DFT results

With HSE12s, we obtain for the (11-20) surface of Sr2CoCuP2 (P-6m2) (3.9 Å film) an E_vac − E_CBM of 2.22 eV.
With HSE06, we obtain for Cs2NaAl3F12 (0001) (R-3m) (top layer a half-occupied layer of Na, then Cs, from the bulk band edges) an E_vac − E_CBM of -1.25 eV.
With r2SCAN, we obtain for LiMgBN2 (100) (I-4m2) (3.8 Å film) an E_vac − E_CBM of 1.94 eV.
Calculations on KHgSe (001) (C2/m) (7.2 Å film) with PBEsol yield an E_vac − E_CBM of 2.41 eV.
Calculations on Ba3NbP3O (010) (Pnma) (top layer Ba, then P, from the bulk band edges) with r²SCAN+rVV10 yield an E_vac − E_CBM of 1.95 eV.
Calculations on Sr3CoIrO6 (10-11) (R-3c) (top layer O, then SrCo, from the bulk band edges) with HSE06 yield an E_vac − E_CBM of 2.46 eV.
Calculations on BaCaSiS4 (10-1) (P21/m) (top layer Ca, then 3 S, from the bulk band edges) with r²SCAN+rVV10 yield an E_vac − E_CBM of 1.84 eV.
Calculations on AgMgNiF6 (011) (C2/c) (top layer F, then 2 F, from the bulk band edges) with HSE06 yield an E_vac − E_CBM of 6.60 eV.
Calculations on Ga4GeSb2Te (100) (I-42m) (6.0 Å film) with PBEsol yield an E_vac − E_CBM of 4.50 eV.
Calculations on Ta2Se3 (110) (P21/m) (5.9 Å film) with r2SCAN yield an E_vac − E_CBM of 4.28 eV.
With HSE06, we obtain for C2H12N6O6S2Zn (100) (Fdd2) (top layer H, then N (out of NO), 2 H (out of H3N), CNS (out of CNSO), O (out of CNSO), O, H, HN (out of H3N), O (out of NO), H, ZnH2 and NO, from the bulk band edges) an E_vac − E_CBM of 0.38 eV.
Calculations on a sheet of SnPbSe2 with PBEsol+D3(BJ) (remark: doubtful) yield an E_vac − E_CBM of 4.21 eV.
With r2SCAN, we obtain for the (01-15) surface of Sr4AgF10 (R-3m) (ending in 5 F over Sr4Ag, from the bulk band edges) an E_vac − E_CBM of 6.08 eV.
Calculations on the (100) surface of Li2CuO2 (C2/m) (ending in Li over O, from the bulk band edges) with HSE06 yield an E_vac − E_CBM of 1.69 eV.
With HSE06, we obtain for SrMg2Sb2 (0001) (P-3m1) (top layer Mg, then Sb, from the bulk band edges) an E_vac − E_CBM of 2.62 eV.
With HSE06, we obtain for GdBiO4 (210) (P21/c) (top layer 2 O (out of 3 O), then O, O, O, O (out of 3 O) and O, from the bulk band edges) an E_vac − E_CBM of 5.19 eV.
With HSE06, we obtain for cubic perovskite strontium stannate (110) (top layer a half-occupied layer of O, then SrSnO, from the bulk band edges) an E_vac − E_CBM of 4.11 eV.
Calculations on tetragonal barium peroxide (100) (15.1 Å film) with LDA yield an E_vac − E_CBM of 1.76 eV.
With r²SCAN+rVV10, we obtain for In2SiS3 (01-1) (P-1) (top layer In, then InS, from the bulk band edges) an E_vac − E_CBM of 3.34 eV.
With HSE06, we obtain for the (001) surface of Ca4TiN4 (P-1) (ending in Ca over CaN, from the bulk band edges) an E_vac − E_CBM of 0.09 eV.
Calculations on BaW2O6 (021) (C2/m) (top layer 2 O, then W, from the bulk band edges) with r²SCAN+U yield an E_vac − E_CBM of 3.04 eV.
With HSE06, we obtain for yttrium borate (100) (Cmcm) (top layer YBO3, then O, from the bulk band edges) an E_vac − E_CBM of 0.16 eV.
Calculations on Rb3MnH5 (110) (I4/mcm) (top layer Rb, then 2 H, from the bulk band edges) with HSE06 yield an E_vac − E_CBM of 0.07 eV.
Calculations on the (120) surface of LiB6C (Amm2) (ending in LiB over 2 B, from the bulk band edges) with HSE06 yield an E_vac − E_CBM of 3.50 eV.